F6 Mn2 Sn1 (space group No. 162) | r²SCAN+U | total spin moment: 0.00 μB/formula unit
Cs4 Pt1 Sn9 (space group No. 107) | r²SCAN+rVV10 | total spin moment: 0.00 μB/formula unit
Co1 O6 P2 (space group No. 136) | GGA-PBEsol (remark: another spin order may be lower) | total spin moment: 3.00 μB/formula unit
Fe1 La1 O2 S1 (space group No. 123) | RPBE (remark: another spin order may be lower) | total spin moment: 3.32 μB/formula unit
Br3 I1 Mo2 O2 (space group No. 1) | HSE06 hybrid DFT (remark: doubtful; another spin order may be lower) | total spin moment: 2.80 μB/formula unit
Cs4 P3 Sb1 (space group No. 47) | r²SCAN+rVV10 | total spin moment: 0.00 μB/formula unit
Cu2 Se1 Te2 (space group No. 2) | r2SCAN meta-GGA | total spin moment: 0.00 μB/formula unit
Mn2 O6 Ti1 (space group No. 12) | r²SCAN+U+rVV10 | total spin moment: 0.00 μB/formula unit